Simulation summary

With r2SCAN meta-GGA, we obtain for a neutral N interstitial in Nb15In [Pm-3m] (supercell of 32 atoms, under niobium-rich conditions) an E_f of -2.31 eV.
With r2SCAN meta-GGA, we obtain for LaZnGa6 [P4/mmm] an elastic tensor component C11 of 88.1 GPa, an elastic tensor component C12 of 74.7 GPa, an elastic tensor component C13 of 43.3 GPa, an elastic tensor component C33 of 159 GPa, an elastic tensor component C44 of 56.7 GPa and an elastic tensor component C66 of 21.4 GPa.
Calculations on CaMg8Ga4 [I4/mmm] with r2SCAN meta-GGA yield an average QTAIM charge of Ca of 1.30 e and an average QTAIM charge of Ga of -2.49 e.
Calculations on C13H14O2S2 [P-1] with r²SCAN+rVV10 yield a calculated E_g of 2.53 eV.
Calculations on HfZrSi [P4/nmm] (on the lattice of HfTiSi) with N12 yield a lowest Γ-point phonon frequency excluding acoustic modes (imaginary reported as negative) of 111.7 cm⁻¹.
With r2SCAN meta-GGA, we obtain for CuPH2Se4 [P1] a DOS-weighted average of E − E_VBM over occupied Se 4p states of -3.17 eV.
Calculations on PbMn2SnO6 [R3] with r²SCAN+U yield an ab-plane hole mass of 2.5 m0 and a c-axis hole effective mass of 2.7 m0.
Calculations on Ta5Pt2 [I4/mmm] with SevenNet-0 (machine-learned potential) yield a lowest Γ-point phonon frequency excluding acoustic modes (imaginary reported as negative) of 41.65 cm⁻¹.
Calculations on Y3AlO6 [R-3] (temp. 300 K) with r2SCAN meta-GGA yield a frequency below which phonons contribute 50% of κ_L in 100 nm grains of 92 cm⁻¹ and a frequency below which phonons contribute 90% of κ_L in 100 nm grains of 210 cm⁻¹.
Calculations on GdNi2Ir3 [P6/mmm] with r2SCAN meta-GGA yield a total magnetic moment per atom of 1.14 μB/atom.
With HSE06 hybrid DFT, we obtain for Ag2GaBTe2Se2 [C2] (remark: doubtful: it includes the strain energy of another functional's geometry) an excess enthalpy over a mechanical mixture of I-4 Ag2GaBSe4 and I-4 Ag2GaBTe4 of 11.20 meV per atom.
Calculations on PrCuIn [P-62m] with r2SCAN meta-GGA yield a root-mean-square Fermi velocity of 0.34 ×10⁶ m/s, an Allen–Dynes logarithmically averaged phonon energy of 10 meV, a ħω̄_2 of 12 meV, a product λ⟨ω²⟩ of electron-phonon coupling strength and mean-square phonon energy of 57 meV², a phonon energy at which the cumulative electron-phonon coupling λ(ω) reaches half its total of 10 meV and an energy of the highest-frequency phonon mode of 22 meV.
Calculations on Cu2AgAu2Zn2 [C2/m] with r2SCAN meta-GGA yield a 3d-projected electron count per Zn site in the occupied bands of 10 and a barycentre of the filled part of the Zn 3d band referenced to the Fermi energy of -7.72 eV.
Calculations on Cu3PSe2S2 [Pmn21] with r2SCAN meta-GGA yield an energy above the convex hull of 19 meV per atom, a cohesive energy per atom of 3.52 eV per atom and a density of 4.92 g/cm3.
With r2SCAN meta-GGA, we obtain for the (110) surface of VAu5 [Cmmm] (ending in half a plane of Au over Au and Au) a magnetic moment within the atomic spheres of the uppermost V atoms of 2.50 Bohr magnetons.
Calculations on BTe [P-3m1] with rev-vdW-DF2 yield a calculated minimum direct band gap of 2.429 eV.
With r2SCAN meta-GGA, we obtain for the PtSb/SiGe (110) contact an interfacial energy per unit area (γ_int) of 0.04 J m⁻².
With r2SCAN meta-GGA, we obtain for Cr3RhN [Pm-3m] a maximum integrated spin magnetization within an atomic sphere of 2.32 Bohr magnetons.
With r2SCAN meta-GGA, we obtain for AuZnIn4 [P4/mmm] a V/N of 23.5 Å3/atom.
Calculations on KCaSbCl6 [P312] with r²SCAN+rVV10 yield a V/N of 30.7 Å3/atom.
With r²SCAN+rVV10, we obtain for Co2SbTe2 [P63/mmc] a relaxation strain of the exfoliated layer of -1.3 %, a bulk layer spacing d of 8.09 Å and a minimum interatomic separation between neighbouring layers of 3.64 Å.
With r²SCAN+rVV10, we obtain for BaZnBi2 [I4/mmm] a ħω_p (intraband, unscreened) of 3.69 eV, a lowest unscreened intraband plasma energy over electric-field directions of 0.65 eV, an energy of the lowest plasmon mode of 11.51 eV, a solar absorptance at zero transmittance of 51 %, a daylight transmission at 10 nm thickness of 34 % and a bandwidth of hyperbolic dispersion of 1.07 eV.
Calculations on gallium mononitride (GaN) [P42/mnm] (temp. 600 K) with r2SCAN meta-GGA yield a median heat-carrier MFP of 230 nm, a κ-weighted median phonon speed of 3.9 km s⁻¹ and a median heat-carrier lifetime of 48 ps.
With r2SCAN meta-GGA, we obtain for Ca3Pd3Sn [Cmcm] a ħω_p of 3.34 eV, a Fermi-surface rms average of v_F of 4.43 ×10⁵ m/s, a λ × ρ_0 of 20.8 ×10⁻¹⁶ Ω m², a minimum plasma frequency of 2.35 eV, a Drude plasma energy (maximum over directions) of 3.92 eV and a ρλ product along the best axis of 16.9 ×10⁻¹⁶ Ω m².
Calculations on Y5Mo2O12 [Pmn21] with HSE06 hybrid DFT yield a high-frequency dielectric constant of 4.45, a real part of the refractive index of 2.11, a birefringence magnitude of 0.319, a normal-incidence reflectivity from ε_∞ of 0.127 and an optical polarizability of 32.2 Å³ per formula unit.
With r2SCAN meta-GGA, we obtain for NbRh5 [Cmmm] a 450 nm reflectance of 68 %, a 550 nm reflectance of 68 %, a 633 nm reflectance of 70 % and a 650 nm reflectance of 70 %.
Calculations on the TbSnGe(151) surface [Cmcm] with r²SCAN+rVV10 yield an electron work function of 3.67 eV.
Calculations on LaInIrO6 [P-31c] with r²SCAN and HSE06 yield a high-frequency dielectric constant of 5.66, an ε_0 − ε_∞ of 19.0, a real part of the refractive index of 2.38, a birefringence magnitude of 0.243, a normal-incidence reflectivity from ε_∞ of 0.167 and an optical polarizability of 18.7 Å³ per formula unit.
With r2SCAN meta-GGA, we obtain for LaPdAl [P-62m] an EFG V_zz (La) of 13.6 ×10²¹ V/m², an EFG asymmetry (La) of 0.56, a magnitude of e²qQ/h at the La site of 67.7 MHz, a highest La NQR frequency of 14.0 MHz, an EFG V_zz (Al) of -1.06 ×10²¹ V/m² and an EFG asymmetry (Al) of 0.38.
Calculations on ordered Cd0.75Zn0.25Se0.5Te0.5 [R3m] with DFT (PBEsol) yield a polycrystalline shear modulus in the Voigt-Reuss-Hill approximation of 16.68 GPa, an aggregate Young's modulus Y (VRH) of 44.89 GPa, an elastic stiffness coefficient c11 of 74.78 GPa, an elastic stiffness coefficient c12 of 36.62 GPa and an elastic stiffness coefficient c13 of 33.23 GPa.
With r²SCAN with HSE06 band edges, we obtain for interstitial O in La2Ti2O7 [P21] (in the growth that favours it most) a defect formation energy E^f for a mid-gap Fermi level of 1.87 eV.
Calculations on Sc5RhPd2 [Pbam] with r2SCAN meta-GGA yield a 400–700 nm absorption cross section per volume of a sphere in water in the small-particle limit of 19 μm²/μm³ and a 700–1350 nm absorption cross section per volume of a sphere in water in the small-particle limit of 5.5 μm²/μm³.